DFT results

1. CrCoAl5 [No. 123]: r²SCAN Cr 3d contribution to N(EF) in states per eV per Cr atom 0.62, Co 3d contribution to N(EF) in states per eV per Co atom 0.62, Al 3p contribution to N(EF) in states per eV per Al atom 0.18
2. Ag2CdSnSeS3 [No. 8], Sb(Sn) defect, Δμ at the growth limit of lowest defect ΔHf: r2SCAN+rVV10 with HSE06 band edges E_form at the VBM (q = +1) 0.09 eV, E_form at the VBM (q = 0) 0.90 eV, E_form at the VBM (q = -1) 2.10 eV